[PET-OMAD-S+D3(BJ) (machine-learned potential)] B2Al2P3As (Amm2): cell volume (Z = 2) = 253.1 Å³